Simulation summary

HfSn2S6 (C2/m) was studied in r²SCAN+D3(BJ), where its average distance from the Sn site to its 6 nearest neighbors equals 2.567 Å.